r2SCAN run on K3TmU3O12 (R-3m) finished: unit cell volume (hexagonal axes, Z = 3) = 913.7 Å³, volume per atom = 16.03 Å³
PET-MAD-S 1.6 (machine-learned potential) run on Ge2Si (C2/m) finished: unit cell volume (Z = 4) = 262.4 Å³
r²SCAN+rVV10 run on Bi2CdF12 (P-1) finished: unit cell volume (Z = 1) = 214.7 Å³, volume per atom = 14.31 Å³
r2SCAN run on Sr2TiNbO6 (I4/m) finished: unit cell volume (20 atoms) = 250.3 Å³
HSE06 run on Lu2B4O9 (P-1) finished: unit cell volume = 268.2 Å³, number of atoms in the cell = 30, volume per atom = 8.940 Å³
PBEsol run on Ca2CoAlO6 (C2/m) finished: unit cell volume = 199.3 Å³, number of atoms in the cell = 20
r2SCAN run on NiCr2O4 (C2/m) finished: unit cell volume = 284.8 Å³, number of atoms in the cell = 28
r²SCAN+rVV10 run on K2TcBr5Cl (I4mm) finished: unit cell volume (Z = 2) = 530.8 Å³
r2SCAN run on PbCd5S4Se2 (P3m1) finished: unit cell volume (Z = 1) = 335.4 Å³
r2SCAN run on CaGaPb (P63/mmc) finished: unit cell volume = 319.7 Å³, number of atoms in the cell = 12
r2SCAN run on ZrGa2 (Cmmm) finished: unit cell volume (12 atoms) = 212.5 Å³, volume per atom = 17.71 Å³
LDA run on zinc-blende GaSb (F-43m) finished: unit cell volume = 221.3 Å³, number of atoms in the cell = 8, volume per atom = 27.66 Å³
r2SCAN run on Mg15Cd (P-6m2) finished: unit cell volume = 357.0 Å³, number of atoms in the cell = 16
OFR2 run on TiZrInGa (P4mm) finished: unit cell volume = 73.39 Å³, number of formula units Z = 1
PET-OMAD-S (machine-learned potential) run on B5N4P (I-4) finished: unit cell volume (Z = 2) = 139.1 Å³
r2SCAN run on Ca2Ga2O5 (Pbca) finished: unit cell volume = 910.8 Å³, number of formula units Z = 8